Simulation summary

Q: What does r2SCAN meta-GGA give for LaTmO3 [Pnma]?
A: The root mean square displacement (RMSD) of La along the crystallographic a axis at 298 K is 0.072 Å, the root-mean-square displacement of lanthanum atoms along b at 298 K is 0.084 Å, the root mean square atomic displacement (La, ∥ c, 298 K) is 0.077 Å, the root mean square displacement (RMSD) of Tm along the crystallographic a axis at 298 K is 0.062 Å, the root-mean-square displacement of thulium atoms along b at 298 K is 0.064 Å and the root mean square atomic displacement (Tm, ∥ c, 298 K) is 0.063 Å.

Q: What does r2SCAN meta-GGA give for TbFe2B2 [I4/mmm]?
A: The root mean square atomic displacement (Tb, ∥ c, 298 K) is 0.062 Å, the root-mean-square displacement of terbium perpendicular to the c axis at 298 K is 0.070 Å, the root mean square atomic displacement (Fe, ∥ c, 298 K) is 0.065 Å, the root-mean-square displacement of iron perpendicular to the c axis at 298 K is 0.062 Å, the root mean square atomic displacement (B, ∥ c, 298 K) is 0.103 Å and the root-mean-square displacement of boron perpendicular to the c axis at 298 K is 0.074 Å.

Q: What does r2SCAN meta-GGA give for SrRuF6 [P-1]?
A: The root mean square displacement (RMSD) of F along the crystallographic a axis at 298 K is 0.122 Å, the root-mean-square displacement of fluorine atoms along b at 298 K is 0.120 Å and the root mean square atomic displacement (F, ∥ c, 298 K) is 0.125 Å.

Q: What does r²SCAN+U give for CrNbO4 [C2/m]?
A: The root mean square displacement (RMSD) of Cr along the crystallographic a axis at 298 K is 0.059 Å, the root-mean-square displacement of chromium atoms along b at 298 K is 0.056 Å, the root mean square atomic displacement (Cr, ∥ c, 298 K) is 0.057 Å, the root mean square displacement (RMSD) of Nb along the crystallographic a axis at 298 K is 0.057 Å, the root-mean-square displacement of niobium atoms along b at 298 K is 0.057 Å and the root mean square atomic displacement (Nb, ∥ c, 298 K) is 0.056 Å.

Task: estimate the r²SCAN+U result for BaSrMnO4 [I4mm].
Answer: root mean square atomic displacement (Ba, ∥ c, 298 K) 0.064 Å, root-mean-square displacement of barium perpendicular to the c axis at 298 K 0.068 Å, root mean square atomic displacement (Sr, ∥ c, 298 K) 0.072 Å, root-mean-square displacement of strontium perpendicular to the c axis at 298 K 0.076 Å, root mean square atomic displacement (Mn, ∥ c, 298 K) 0.057 Å and root-mean-square displacement of manganese perpendicular to the c axis at 298 K 0.056 Å

Task: estimate the r²SCAN+U result for Ba2La2Mn4O11 [Cmmm].
Answer: root mean square displacement (RMSD) of Mn along the crystallographic a axis at 298 K 0.064 Å, root-mean-square displacement of manganese atoms along b at 298 K 0.059 Å, root mean square atomic displacement (Mn, ∥ c, 298 K) 0.056 Å, root mean square displacement (RMSD) of O along the crystallographic a axis at 298 K 0.087 Å, root-mean-square displacement of oxygen atoms along b at 298 K 0.090 Å and root mean square atomic displacement (O, ∥ c, 298 K) 0.081 Å

Q: What does r2SCAN meta-GGA give for M'-type TbTaO4?
A: The root mean square displacement (RMSD) of Tb along the crystallographic a axis at 298 K is 0.060 Å, the root-mean-square displacement of terbium atoms along b at 298 K is 0.062 Å, the root mean square atomic displacement (Tb, ∥ c, 298 K) is 0.061 Å, the root mean square displacement (RMSD) of Ta along the crystallographic a axis at 298 K is 0.056 Å, the root-mean-square displacement of tantalum atoms along b at 298 K is 0.058 Å and the root mean square atomic displacement (Ta, ∥ c, 298 K) is 0.052 Å.

Task: estimate the r²SCAN+rVV10 result for CsSmMnSe3 [Cmcm].
Answer: root mean square displacement (RMSD) of Cs along the crystallographic a axis at 298 K 0.138 Å, root-mean-square displacement of cesium atoms along b at 298 K 0.131 Å, root mean square atomic displacement (Cs, ∥ c, 298 K) 0.195 Å, root mean square displacement (RMSD) of Sm along the crystallographic a axis at 298 K 0.092 Å, root-mean-square displacement of samarium atoms along b at 298 K 0.133 Å and root mean square atomic displacement (Sm, ∥ c, 298 K) 0.089 Å

Task: estimate the r2SCAN meta-GGA result for Gd2S3-type Sc2O3.
Answer: root mean square displacement (RMSD) of Sc along the crystallographic a axis at 298 K 0.070 Å, root-mean-square displacement of scandium atoms along b at 298 K 0.061 Å, root mean square atomic displacement (Sc, ∥ c, 298 K) 0.074 Å, root mean square displacement (RMSD) of O along the crystallographic a axis at 298 K 0.072 Å, root-mean-square displacement of oxygen atoms along b at 298 K 0.072 Å and root mean square atomic displacement (O, ∥ c, 298 K) 0.080 Å

Q: What does r²SCAN+rVV10 give for NbS2Cl2 [C2/m]?
A: The root mean square displacement (RMSD) of Cl along the crystallographic a axis at 298 K is 0.103 Å, the root-mean-square displacement of chlorine atoms along b at 298 K is 0.105 Å and the root mean square atomic displacement (Cl, ∥ c, 298 K) is 0.111 Å.

Q: What does r2SCAN meta-GGA give for ordered Mg0.5Cd0.5S [P3m1]?
A: The root mean square atomic displacement (Mg, ∥ c, 298 K) is 0.121 Å, the root-mean-square displacement of magnesium perpendicular to the c axis at 298 K is 0.114 Å, the root mean square atomic displacement (Cd, ∥ c, 298 K) is 0.128 Å, the root-mean-square displacement of cadmium perpendicular to the c axis at 298 K is 0.128 Å, the root mean square atomic displacement (S, ∥ c, 298 K) is 0.112 Å and the root-mean-square displacement of sulfur perpendicular to the c axis at 298 K is 0.112 Å.

Task: estimate the r²SCAN+rVV10 result for BaSe3 [P-421m].
Answer: root mean square atomic displacement (Ba, ∥ c, 298 K) 0.101 Å, root-mean-square displacement of barium perpendicular to the c axis at 298 K 0.124 Å, root mean square atomic displacement (Se, ∥ c, 298 K) 0.120 Å and root-mean-square displacement of selenium perpendicular to the c axis at 298 K 0.110 Å